hexagonal La3CSb (space group P6_3/mmc)
functional: r2SCAN+rVV10
Re(ε) at 633 nm: 7.1
imaginary relative permittivity (2nk) at 633 nm: 10

rock-salt SnSb (space group Fm-3m)
functional: r2SCAN+rVV10
R at λ = 450 nm: 85 %
R at λ = 550 nm: 84 %
R at λ = 633 nm: 83 %
R at λ = 650 nm: 83 %